When Ga2GeSiO7 (Cm, no. 8) is calculated with PBE, the unit cell volume (Z = 2) is 252.4 Å³ and the volume per atom is 11.47 Å³.
We ran r2SCAN+rVV10 on In2Lu4Se7 (Amm2, no. 38) and found that its unit-cell volume (Z = 2) is 725.1 Å³.
We ran r2SCAN on InAl4NPAs3 (Cm, no. 8) and found that its unit cell volume is 409.4 Å³ and its number of atoms in the cell is 20.
When FeCoB2 (P21/m) is calculated with PBEsol, the cell volume (Z = 2) is 61.09 Å³ and the volume per atom is 7.636 Å³.
We ran PBEsol on GaAu2Ti3 (P4/mmm, no. 123) and found that its unit-cell volume (Z = 1) is 95.30 Å³.
We ran r2SCAN on PuOCl (P4/nmm, no. 129) and found that its cell volume V is 110.3 Å³, its number of formula units Z is 2 and its volume per atom is 18.38 Å³.
When PbS (P63/mmc, no. 194) is calculated with r2SCAN, the unit cell volume is 108.0 Å³ and the number of formula units Z is 2.
We ran r2SCAN on Pt2TaMg (P4/mmm, no. 123) and found that its volume of the unit cell (4 atoms) is 63.29 Å³ and its volume per atom is 15.82 Å³.
When Pb2CGe (Cm, no. 8) is calculated with PBEsol, the unit-cell volume is 387.4 Å³ and the number of formula units Z is 4.
We ran r2SCAN+U on Mn3PaO8 (C2/m) and found that its unit cell volume is 284.6 Å³ and its number of atoms in the cell is 24.
When Ta2MgO6 (C2/m, no. 12) is calculated with HSE12s+SOC (remark: doubtful: the cells may differ in a second way, such as a distortion that only some of them made, so their differences needn't come from the stated change), the volume of the unit cell is 219.8 Å³ and the number of formula units Z is 2.
We ran MACE-MPA-0 (machine-learned potential) on tetragonal PbTiO3 (P4mm) and found that its unit cell volume (Z = 1) is 72.18 Å³ and its volume per atom is 14.44 Å³.
When MnPSe3 (R-3, no. 148) is calculated with vdW-DF3-opt2, the unit-cell volume (hexagonal axes) is 681.6 Å³ and the number of atoms in the cell is 30.
When MnP-type PdSi (Pnma, no. 62) is calculated with r2SCAN, the cell volume (Z = 4) is 118.1 Å³.
When Pb3S2Se (P2/m) is calculated with LDA, the unit cell volume (12 atoms) is 304.4 Å³.
When NbZrO4F (P2221, no. 17) is calculated with TM, the unit cell volume is 187.0 Å³ and the number of atoms in the cell is 14.